GdO(OH) (gadolinium oxide hydroxide) in P4/nmm by r²SCAN => total spin moment 0.00 μB/formula unit
TiPbS2 in R-3m by r²SCAN (remark: the magnetic order is undecided) => total spin moment 0.5 μB/formula unit
PdFe2 in Immm by vdW-DF2 (remark: doubtful: it relaxed to a cell whose proportions differ from the given one's by over 8%) => total spin moment 6.08 μB/formula unit
ZrAsSe in Immm by r²SCAN => total spin moment 0.00 μB/formula unit
Pt2Pd3La in P6/mmm by r²SCAN => total spin moment 0.00 μB/formula unit
Pd3Se4 in C2/m by r²SCAN+rVV10 => total spin moment 0.00 μB/formula unit
cubic pyrochlore scandium digermanate by r²SCAN => total spin moment 0.00 μB/formula unit
(NH4)2Mg3(SO4)3(OH)2·2H2O in Cmc21 by r²SCAN+rVV10 => total spin moment 0.00 μB/formula unit
VNpRbBr6 in P-31c by r²SCAN+U => total spin moment 7.00 μB/formula unit
VNb3Te8 in P-6m2 by LDA => total spin moment 0.00 μB/formula unit
MnCaF6 in P312 by DD-RSH-CAM (remark: another spin order may be lower) => total spin moment 3.00 μB/formula unit
RhZnF6 in R-3 by HSE06 => total spin moment 1.00 μB/formula unit
RbSiF5 in I-4 by HSE06 => total spin moment 0.00 μB/formula unit
Ce3SbN in P63/mmc by r²SCAN => total spin moment 0.00 μB/formula unit
Y6In2O in Fm-3m by r²SCAN (remark: the magnetic order is undecided) => total spin moment 3.53 μB/formula unit
IrAg2Mn9N3 in P-3m1 by r²SCAN (remark: another spin order may be lower) => total spin moment 32.58 μB/formula unit
Y3LiBr2 in P-3m1 by r²SCAN => total spin moment 0.73 μB/formula unit
CdCs2Ge in P-6m2 by r²SCAN => total spin moment 0.55 μB/formula unit
Be7Y2S in R32 by r²SCAN => total spin moment 0.00 μB/formula unit
CsPbCl3 (caesium lead chloride) in P63mc by r²SCAN+rVV10 => total spin moment 0.00 μB/formula unit
Pb2TmSbO6 in C2/c by r²SCAN (remark: 4f moments left out) => total spin moment 0.00 μB/formula unit
IrFeZn6 in Pmm2 by optPBE-vdW (remark: not the ground state) => total spin moment 1.94 μB/formula unit
Mn8Ge in I4/mmm by r²SCAN (remark: the magnetic order is undecided) => total spin moment 0.00 μB/formula unit
InAsSe3 in R3m by r²SCAN+rVV10 => total spin moment 0.00 μB/formula unit